PBE+U run on Pt₃CoO₄ [Cc, monoclinic] (remark: another spin order may be lower) finished: magnetic moment per formula unit = 2.9 μB
r2SCAN meta-GGA run on Y₂Ir₃Cu [P4₃32, cubic] finished: magnetic moment per formula unit = 0.00 μB
r2SCAN+rVV10 run on AlSbO₃S [P2₁/c, monoclinic] finished: magnetic moment per formula unit = 0.00 μB
HSE06 hybrid DFT run on O3-type NaCrS₂ finished: magnetic moment per formula unit = 3.0 μB
GGA-PBE run on LuSbO₄ [Cmmm, orthorhombic] finished: magnetic moment per formula unit = 0.00 μB
r2SCAN meta-GGA run on K₃CdAsSe [Pmc2₁, orthorhombic] finished: magnetic moment per formula unit = 0.00 μB
r2SCAN+rVV10 run on ZnInTe₂Br [I4̄2d, tetragonal] finished: magnetic moment per formula unit = 0.00 μB
GGA-PBEsol run on Co2Rh4Ni5 [P-1] (remark: another spin order may be lower) finished: magnetic moment per formula unit = 7.59 μB
r2SCAN+U run on Pb2MnWO6 [Fm-3m] finished: magnetic moment per formula unit = 0.00 μB
HSEsol run on K₂Si₄O₉ [P6₃/m, hexagonal] finished: magnetic moment per formula unit = 0.00 μB
r2SCAN meta-GGA run on KAgNiO2 [Cccm] finished: magnetic moment per formula unit = 0.00 μB
HSE06 hybrid DFT run on MnGa₂ [P4/mmm, tetragonal] (remark: other calculations of this phase find no net moment) finished: magnetic moment per formula unit = 3.42 μB
HISS run on TiCr₂Te₂S₄ [Cm, monoclinic] (remark: another spin order may be lower) finished: magnetic moment per formula unit = 4.92 μB
HSE06+D3 run on CsSbO₃ [R3̄, rhombohedral] finished: magnetic moment per formula unit = 0.00 μB
HSE06 hybrid DFT run on MgMnSi [P4/nmm] (remark: other calculations of this phase find no net moment) finished: magnetic moment per formula unit = 3.23 μB
HSE06+D3(BJ) run on YTiBr₂Cl₄ [P1, triclinic] (remark: another spin order may be lower) finished: magnetic moment per formula unit = 1.00 μB
HSE06 hybrid DFT run on Cu8Ti15IrO40 [P1] (remark: the magnetic order is undecided) finished: magnetic moment per formula unit = 1.00 μB
r2SCAN+rVV10 run on Sm₃Ni₆Sb₅ [P6̄, hexagonal] (remark: 4f moments left out) finished: magnetic moment per formula unit = 0.00 μB
r2SCAN meta-GGA run on NiRhPb₃ [Pnma, orthorhombic] finished: magnetic moment per formula unit = 0.00 μB
r2SCAN+rVV10 run on MnSb2O6 [P-31m] finished: magnetic moment per formula unit = 0.00 μB
r2SCAN+U run on FePO₄ [C222₁, orthorhombic] finished: magnetic moment per formula unit = 0.00 μB
HSE06+D3 run on Mg₂SnSe₄ [I4̄, tetragonal] finished: magnetic moment per formula unit = 0.00 μB
r2SCAN+U run on Li₄FeAlO₆ [C2, monoclinic] finished: magnetic moment per formula unit = 0.00 μB
GGA-PBEsol run on NaPd₂H₂ [P3̄m1, trigonal] finished: magnetic moment per formula unit = 0.00 μB